{"compound": "V6Mn5Si", "space_group": "Immm", "method": "r²SCAN+SOC", "magneto-crystalline anisotropy energy density K_MCA [MJ/m³]": 0.034, "magnetic anisotropy energy (MAE) [meV per magnetic atom]": 0.0031, "μ₀M_spin [T]": 0.05}
{"compound": "As8 Fe3 Ni1", "space_group": "P2/m, no. 10", "method": "r²SCAN+SOC", "magneto-crystalline anisotropy energy density K_MCA [MJ/m³]": 0.078, "magnetic anisotropy energy (MAE) [meV per magnetic atom]": 0.030}
{"compound": "CoNiZnAl", "space_group": "P4mm", "method": "r²SCAN+SOC", "magneto-crystalline anisotropy energy density K_MCA [MJ/m³]": 0.17, "magnetic anisotropy energy (MAE) [meV per magnetic atom]": 0.049}
{"compound": "Ir2 Mn1 Ni1", "space_group": "P4/mmm, no. 123", "method": "r²SCAN+SOC", "magneto-crystalline anisotropy energy density K_MCA [MJ/m³]": -16.2, "μ₀M_spin [T]": 0.73}